Computed values

Calculations on ScZrNiRu (Pmmm) with r2SCAN meta-GGA yield a reflectivity for light of wavelength 450 nm of 47 %, a reflectivity for light of wavelength 550 nm of 45 %, a reflectivity for light of wavelength 633 nm of 48 % and a reflectivity for light of wavelength 650 nm of 48 %.
With r2SCAN meta-GGA, we obtain for Zr₆Rh₅Zn (No. 71) a reflectivity for light of wavelength 450 nm of 39 %, a reflectivity for light of wavelength 550 nm of 48 %, a reflectivity for light of wavelength 633 nm of 57 % and a reflectivity for light of wavelength 650 nm of 58 %.
Calculations on Ta₂NbRu₃ (No. 51) with r2SCAN meta-GGA yield a reflectivity for light of wavelength 450 nm of 57 %, a reflectivity for light of wavelength 550 nm of 55 %, a reflectivity for light of wavelength 633 nm of 56 % and a reflectivity for light of wavelength 650 nm of 57 %.
With r2SCAN meta-GGA, we obtain for Pt₁₂In₃Ga (No. 123) a reflectivity for light of wavelength 450 nm of 61 %, a reflectivity for light of wavelength 550 nm of 69 %, a reflectivity for light of wavelength 633 nm of 63 % and a reflectivity for light of wavelength 650 nm of 62 %.
Calculations on ScAuAl₄Ge₂ (No. 166) with r2SCAN meta-GGA yield a reflectivity for light of wavelength 450 nm of 49 %, a reflectivity for light of wavelength 550 nm of 54 %, a reflectivity for light of wavelength 633 nm of 50 % and a reflectivity for light of wavelength 650 nm of 49 %.
With r2SCAN meta-GGA, we obtain for PaBe₁₃ (No. 226) a reflectivity for light of wavelength 450 nm of 53 %, a reflectivity for light of wavelength 550 nm of 52 %, a reflectivity for light of wavelength 633 nm of 50 % and a reflectivity for light of wavelength 650 nm of 50 %.
With r2SCAN+rVV10, we obtain for AgSnSeS (No. 99) a reflectivity for light of wavelength 450 nm of 31 %, a reflectivity for light of wavelength 550 nm of 20 %, a reflectivity for light of wavelength 633 nm of 24 % and a reflectivity for light of wavelength 650 nm of 30 %.
With r2SCAN meta-GGA, we obtain for Ti₂Zn₂Al (No. 65) a reflectivity for light of wavelength 450 nm of 49 %, a reflectivity for light of wavelength 550 nm of 52 %, a reflectivity for light of wavelength 633 nm of 53 % and a reflectivity for light of wavelength 650 nm of 53 %.
With r2SCAN meta-GGA, we obtain for MgIrPt₂ (No. 65) a reflectivity for light of wavelength 450 nm of 64 %, a reflectivity for light of wavelength 550 nm of 70 %, a reflectivity for light of wavelength 633 nm of 69 % and a reflectivity for light of wavelength 650 nm of 69 %.
Calculations on low-temperature LaIr₂Si₂ with r2SCAN meta-GGA yield a reflectivity for light of wavelength 450 nm of 42 %, a reflectivity for light of wavelength 550 nm of 41 %, a reflectivity for light of wavelength 633 nm of 42 % and a reflectivity for light of wavelength 650 nm of 42 %.
Calculations on Zr₂Pt (No. 140) with r2SCAN meta-GGA yield a reflectivity for light of wavelength 450 nm of 52 %, a reflectivity for light of wavelength 550 nm of 56 %, a reflectivity for light of wavelength 633 nm of 58 % and a reflectivity for light of wavelength 650 nm of 59 %.
With r2SCAN meta-GGA, we obtain for Co₅In (No. 65) a reflectivity for light of wavelength 450 nm of 50 %, a reflectivity for light of wavelength 550 nm of 61 %, a reflectivity for light of wavelength 633 nm of 67 % and a reflectivity for light of wavelength 650 nm of 67 %.
Calculations on Ca₂YCu (No. 99) with r2SCAN meta-GGA yield a reflectivity for light of wavelength 450 nm of 50 %, a reflectivity for light of wavelength 550 nm of 61 %, a reflectivity for light of wavelength 633 nm of 67 % and a reflectivity for light of wavelength 650 nm of 67 %.
Calculations on Y5ScSe6 (C2/m) with r2SCAN meta-GGA yield a reflectivity for light of wavelength 450 nm of 17 %, a reflectivity for light of wavelength 550 nm of 56 %, a reflectivity for light of wavelength 633 nm of 72 % and a reflectivity for light of wavelength 650 nm of 75 %.
With r2SCAN meta-GGA, we obtain for CaPd₂Al₃ (No. 191) a reflectivity for light of wavelength 450 nm of 51 %, a reflectivity for light of wavelength 550 nm of 61 %, a reflectivity for light of wavelength 633 nm of 71 % and a reflectivity for light of wavelength 650 nm of 73 %.
With r2SCAN meta-GGA, we obtain for Ca₂Ir₄GeP₃ (No. 115) a reflectivity for light of wavelength 450 nm of 40 %, a reflectivity for light of wavelength 550 nm of 48 %, a reflectivity for light of wavelength 633 nm of 52 % and a reflectivity for light of wavelength 650 nm of 54 %.
Calculations on ScTc2Be9 (P63/mmc) with r2SCAN meta-GGA yield a reflectivity for light of wavelength 450 nm of 54 %, a reflectivity for light of wavelength 550 nm of 56 %, a reflectivity for light of wavelength 633 nm of 57 % and a reflectivity for light of wavelength 650 nm of 57 %.
With r2SCAN meta-GGA, we obtain for Mg₈AgIn₂ (No. 123) a reflectivity for light of wavelength 450 nm of 84 %, a reflectivity for light of wavelength 550 nm of 83 %, a reflectivity for light of wavelength 633 nm of 83 % and a reflectivity for light of wavelength 650 nm of 83 %.
Calculations on Hf₃Mo₂Zn (No. 65) with r2SCAN meta-GGA yield a reflectivity for light of wavelength 450 nm of 47 %, a reflectivity for light of wavelength 550 nm of 46 %, a reflectivity for light of wavelength 633 nm of 51 % and a reflectivity for light of wavelength 650 nm of 52 %.
With r2SCAN meta-GGA, we obtain for Ta₃VRu₂ (No. 123) a reflectivity for light of wavelength 450 nm of 54 %, a reflectivity for light of wavelength 550 nm of 56 %, a reflectivity for light of wavelength 633 nm of 57 % and a reflectivity for light of wavelength 650 nm of 57 %.
With r2SCAN meta-GGA, we obtain for Hf₂Mo (No. 139) a reflectivity for light of wavelength 450 nm of 47 %, a reflectivity for light of wavelength 550 nm of 43 %, a reflectivity for light of wavelength 633 nm of 47 % and a reflectivity for light of wavelength 650 nm of 48 %.
With r2SCAN meta-GGA, we obtain for Ti₆RuZn₅ (No. 65) a reflectivity for light of wavelength 450 nm of 50 %, a reflectivity for light of wavelength 550 nm of 56 %, a reflectivity for light of wavelength 633 nm of 58 % and a reflectivity for light of wavelength 650 nm of 58 %.
Calculations on CrN (F-43m) with r2SCAN meta-GGA yield a reflectivity for light of wavelength 450 nm of 59 %, a reflectivity for light of wavelength 550 nm of 52 %, a reflectivity for light of wavelength 633 nm of 56 % and a reflectivity for light of wavelength 650 nm of 59 %.